Calculated properties

When UO(AsO4) (space group C2/c) is calculated with r2SCAN+U, the volume of the conventional unit cell is 455.0 Å³ and the number of atoms in the cell is 28.
When CrCo2Zn (space group Fm-3m) is calculated with PET-OMat-S (machine-learned potential), the cell volume V is 182.7 Å³ and the number of formula units Z is 4.
We ran DFT-PBEsol on bcc indium metal and found that its unit cell volume (2 atoms) is 51.67 Å³.
We ran hybrid DFT (HSE06) on NiGe(BO3)2 (space group R-3) and found that its cell volume V (hexagonal axes) is 257.1 Å³, its number of atoms in the cell is 30 and its volume per atom is 8.570 Å³.
We ran SOGGA on MgSnSe2 (space group P4/nmm) and found that its volume of the conventional unit cell (16 atoms) is 372.7 Å³.
When Hf3Mn3Ru4Ir2 (space group P4/mmm) is calculated with r2SCAN+rVV10, the unit cell volume is 183.0 Å³ and the number of atoms in the cell is 12.
When Y5Co15C4 (space group P4/mmm) is calculated with DFT-PBE, the cell volume is 294.7 Å³ and the number of atoms in the cell is 24.
When half-Heusler LiCdP (space group F-43m) is calculated with HSEsol, the volume of the conventional unit cell (12 atoms) is 219.5 Å³.
We ran DFT-PBE on Rb2MoCl6 (space group Fm-3m) and found that its unit cell volume is 1081 Å³ and its number of atoms in the cell is 36.
We ran DFT (r2SCAN) on Fe2Co3Ge (space group P-3m1) and found that its cell volume is 69.54 Å³ and its number of formula units Z is 1.
We ran DFT (r2SCAN) on RuIr4 (space group R-3m) and found that its unit cell volume (hexagonal axes, Z = 3) is 211.0 Å³.
When GaAlN2 (space group P4/nmm) is calculated with DFT-PBEsol, the unit cell volume (8 atoms) is 70.91 Å³.
We ran DFT (r2SCAN) on Cu6Sn4Si6P12S (space group I-43m) and found that its unit cell volume (58 atoms) is 1084 Å³.
We ran r2SCANh on PbCd12Zn3S16 (space group I-43m) and found that its volume of the conventional unit cell (64 atoms) is 1574 Å³.
We ran MACE-MPA-0 (machine-learned potential) on Ta8BC3 (space group P422) and found that its unit cell volume is 158.4 Å³ and its number of formula units Z is 1.
When Pu3Rh9Pb2B4 (space group P6/mmm) is calculated with DFT-PBE, the volume of the conventional unit cell (18 atoms) is 285.3 Å³ and the volume per atom is 15.85 Å³.
We ran hybrid DFT (HSE06) on Al2InAs3 (space group Cmc21) and found that its unit-cell volume is 589.7 Å³ and its number of formula units Z is 4.
When Cs2Rb2HgBi2 (space group R-3m) is calculated with DFT (r2SCAN), the unit cell volume (hexagonal axes, 21 atoms) is 1161 Å³.
We ran PET-OMAD-S+D3(BJ) (machine-learned potential) on Ba4P2ClBr (space group P2/m) and found that its unit cell volume is 268.1 Å³, its number of formula units Z is 1 and its volume per atom is 33.51 Å³.
When InHf4S8 (space group F-43m) is calculated with DFT (r2SCAN), the unit-cell volume is 1174 Å³, the number of formula units Z is 4 and the volume per atom is 22.57 Å³.
When LaTlO3 (space group P63/mmc) is calculated with SevenNet-0 (machine-learned potential), the volume of the conventional unit cell (10 atoms) is 169.5 Å³.
When GaInN2 (space group P-6m2) is calculated with DFT-PBEsol, the unit cell volume is 52.42 Å³ and the number of atoms in the cell is 4.
When Sc6AlGaO2 (space group Fmmm) is calculated with DFT (r2SCAN), the cell volume is 678.7 Å³ and the number of formula units Z is 4.
We ran SevenNet-0 (machine-learned potential) on siderite (iron(II) carbonate) (space group R-3c) and found that its volume of the unit cell (hexagonal axes) is 306.0 Å³, its number of formula units Z is 6 and its volume per atom is 10.20 Å³.
When 6H-perovskite Ba3ZnSb2O9 is calculated with DFT-PBEsol, the conventional cell volume (Z = 2) is 426.0 Å³.
When RbCuS4 (space group P212121) is calculated with DFT (r2SCAN), the unit cell volume is 590.6 Å³ and the number of atoms in the cell is 24.
When Sn2Ge3Si3 (space group Amm2) is calculated with DFT (r2SCAN), the unit cell volume is 393.0 Å³, the number of formula units Z is 2 and the volume per atom is 24.56 Å³.
When ScHfO3F (space group P21/c) is calculated with DFT (r2SCAN), the unit cell volume (24 atoms) is 275.3 Å³ and the volume per atom is 11.47 Å³.
We ran HSEsol on Re2CoSn3 (space group Cmmm) and found that its unit cell volume is 223.5 Å³ and its number of formula units Z is 2.
When LiMo2BO8 (space group Pc) is calculated with DFT (r2SCAN), the volume of the unit cell (24 atoms) is 285.4 Å³.
We ran DFT-PBEsol on CdHg2Te3 (space group Imm2) and found that its unit cell volume (Z = 2) is 413.8 Å³.
We ran DFT (r2SCAN) on In2GaAsP2 (space group I-4m2) and found that its unit cell volume (12 atoms) is 296.0 Å³ and its volume per atom is 24.67 Å³.